Simulation summary

cubic gallium aluminum antimonide (GaAl$_{3}$Sb$_{4}$) (P$\bar{4}$3m, No. 215) by HSE06+SOC → 600 K thermoelectric power (TEP) without doping -302 μV K⁻¹, 900 K thermoelectric power (TEP) without doping -183 μV K⁻¹
cubic Mn-Ir-Cu-Ga compound MnIrCuGa (F$\bar{4}$3m, No. 216) by r²SCAN → mean Bader charge on manganese atoms 0.78 e, mean Bader charge on iridium atoms -1.20 e, mean Bader charge on copper atoms 0.04 e, mean Bader charge on gallium atoms 0.39 e
monoclinic C$_{8}$H$_{14}$K$_{2}$O$_{12}$ (P2$_{1}$/c, No. 14) by r²SCAN+rVV10 → electron effective mass along the c axis 9.6 mₑ, electron effective mass along b 46 mₑ
BaZn3(BO3)2F2 (P-3), (0001) surface, ending in F over Ba, from the bulk band edges by HSE → E$_{vac}$ − E$_{CBM}$ 0.9 eV
P3$_{2}$21 SiO$_{2}$(10$\bar{1}$0) covered by P4/mmm TiAl(101) by r²SCAN+rVV10 with HSE06 band edges (remark: this method failed a lab check: a barrier's change between two metals on one substrate) → E$_{c}$ − E$_{F}$ at the interface 2.44 eV, E$_{F}$ − E$_{v}$ at the interface 5.42 eV
tetragonal barium copper zinc germanide (Ba$_{2}$CuZn$_{3}$Ge$_{4}$) (P$\bar{4}$m2, No. 115) by r²SCAN → closest Cu–Ge contact distance 2.59 Å, closest Zn–Ge contact distance 2.59 Å, closest Ba–Ge contact distance 3.42 Å
triclinic Ba$_{3}$Si$_{2}$B$_{6}$O$_{16}$ (P$\bar{1}$, No. 2), V$_\text{O}$ center, 2i site at (0.37, 0.95, 0.2), under the growth conditions most favorable for the defect by r²SCAN with HSE06 band edges (remark: further charges may be stable) → energy of defect formation with the Fermi level at the gap centre 1.81 eV
hexagonal Sc-Sn compound Sc$_{2}$Sn (P6$_{3}$/mmc, No. 194) by r²SCAN → unscreened free-carrier plasma energy ħω_p 2.57 eV, minimum unscreened plasma energy over polarizations 2.34 eV, lowest plasmon energy 14.46 eV, absorptance averaged over the solar spectrum in the opaque limit 51 %, visible light transmission (VLT) through a 10 nm film 24 %, energy width ΔE of the hyperbolic window 0.00 eV
trigonal vanadium palladium gold sulfide (V$_{2}$PdAuS$_{4}$) (P312, No. 149) by GGA-PBEsol → cell volume per atom 16 Å³ per atom
crystalline MoNbN$_{2}$ on a-HfSiO$_{4}$ by r²SCAN with HSE06 band edges (remark: a learned potential made the glass; doubtful) → E$_{F}$ − E$_{v}$ at the interface 4.657 eV
LaIrZn2Al (Imm2) by r²SCAN → density of states at the Fermi level with spin-orbit coupling 0.52 per eV per atom, cohesive energy with SOC 3.91 eV atom⁻¹
cubic potassium zinc palladium fluoride (K$_{4}$Zn$_{3}$PdF$_{12}$) (Im$\bar{3}$m, No. 229) by r²SCAN → average palladium spin moment with its induced spin polarisation included 2 Bohr magnetons